Calculated properties

| crystal | symmetry | case | theory | remark | result |
|---|---|---|---|---|---|
| Co2Sn3 | P-3m1 | - | GGA-PBEsol | - | density of states N(E) averaged over approximately EF ± 0.2 eV 0.511 states/eV per atom |
| PbAlIO6 | P312 | - | r²SCAN | - | ratio of bulk modulus to shear modulus 2.09; longitudinal wave speed cL 5.40 km/s; S-wave velocity VS 2.92 km/s; average sound speed v_avg 3.26 km/s; Debye temp. 408 K; lower limit of lattice thermal conductivity 1.1 W/m-K |
| CaV2O6 | C2/m | ε_[001] = -0.5%, uniaxial | r²SCAN | - | lowest q = 0 optical phonon frequency ν_opt (minus sign if imaginary) 114.5 cm-1; ⟨ε∞⟩ 3.741; long-wavelength refractive index n∞ averaged over polarisation directions 1.934 |
| Ba2Bi2O5 | P4/mmm | - | r²SCAN + spin-orbit coupling | The undoped crystal's own electrons and holes change the coefficient by 10 μV/K or more up to 10²⁰ per cm³ at 300 K, up to 10²⁰ at 600 K and up to 10²⁰ at 900 K, and the second set's often at heavier doping and lower temperature too. Those values, of which some even have their sign reversed, hang on the overlap, and on giving electrons and holes the same relaxation time. r2SCAN can close a real gap. HSE06 gives these bands no gap | intrinsic Seebeck coefficient along the a axis at 300 K 2 uV/K; intrinsic Seebeck coefficient along the a axis at 600 K 3 uV/K; intrinsic Seebeck coefficient along the a axis at 900 K 7 uV/K; Seebeck coefficient Sc of the undoped material at 300 K -55 uV/K; Seebeck coefficient Sc of the undoped material at 600 K -103 uV/K; Seebeck coefficient Sc of the undoped material at 900 K -137 uV/K |
| K3V3O8 | P-3m1 | - | r²SCAN+U | - | K 3p orbital occupancy per atom 6.0; DOS-weighted average of E − E_VBM over occupied K 3p states -12.89 eV; V 3d orbital occupancy per atom 3.0; DOS-weighted average of E − E_VBM over occupied V 3d states -4.02 eV; O 2p orbital occupancy per atom 4.9; DOS-weighted average of E − E_VBM over occupied O 2p states -3.59 eV |
| Tl2HfSe3 | P21/m | substitutional niobium on the hafnium site | r²SCAN+rVV10 with HSE06 band edges | - | number of unpaired electrons in the +1 charge state 0.00; number of unpaired electrons in the 0 charge state 1; number of unpaired electrons in the -1 charge state 2; number of unpaired electrons in the -2 charge state 3 |
| ScNbSi2O8 | I-4m2 | for T = 600 K | r²SCAN | - | lattice thermal conductivity along the a axis 7.3 W/m-K; κL,b 7.3 W/m-K; LTC along the c-axis 8.5 W/m-K |
| Zr6AuTe2 | P-62m | - | r²SCAN | - | free-carrier plasma frequency 2.48 eV; root mean square (RMS) electron velocity on the Fermi surface 3.23 ×10⁵ m/s; interconnect figure of merit ρλ 28.3 ×10⁻¹⁶ Ω m²; minimum unscreened plasma frequency 1.15 eV; maximum plasma frequency 3.98 eV; ρλ product along the best axis 11.9 ×10⁻¹⁶ Ω m² |